SnP3O9 (P-6c2) by r2SCAN meta-GGA -> electron effective mass 1.50 m_e
GaSb2O4Br (P4/mmm, No. 123) by DFT-LDA -> electron effective mass 0.26 m_e
lead monoxide (PbO) (Cmce, No. 64), on the lattice of SnO by rev-vdW-DF2 -> electron effective mass 0.29 m_e
LiBC2O4F2 (Cmcm, No. 63) by r2SCAN meta-GGA -> electron effective mass 10.00 m_e
Rn (P63/mmc) by DFT-LDA -> electron effective mass 0.24 m_e
CsSrScBr6 (P-31c, No. 163) by r2SCAN+rVV10 -> electron effective mass 32.00 m_e
GaCrTeO6 (P42nm, No. 102) by r2SCAN+rVV10 -> electron effective mass 0.76 m_e
C28H12F4N4O2S2 (P-1) by HSE06+D3(BJ) (remark: doubtful) -> electron effective mass 1.84 m_e
diarsenic trisulfide (As2S3) (P-1, No. 2) by rev-vdW-DF2 -> electron effective mass 0.61 m_e
CaPbTe2 (R-3m, No. 166) by DFT-LDA -> electron effective mass 0.18 m_e
Cs3Na2CuAs2 (P63/mmc, No. 194) by r2SCAN+rVV10 -> electron effective mass 0.27 m_e
K3Sb2(NO3)2F7 (C2/m, No. 12) by r2SCAN meta-GGA -> electron effective mass 3.30 m_e
C15H11ClO2 (P-1, No. 2) by r2SCAN+rVV10 -> electron effective mass 8.80 m_e
NaAcS2 (I41/amd, No. 141) by r2SCAN+rVV10 -> electron effective mass 0.72 m_e
In2Ga2SSe3 (Pm, No. 6), -1.2% biaxial strain in the (001) plane by vdW-DF-C09 -> electron effective mass 0.15 m_e
Y3Lu3Ta2O14 (C2), +3.6% shear strain between [010] and [001] by r2SCAN meta-GGA -> electron effective mass 1.16 m_e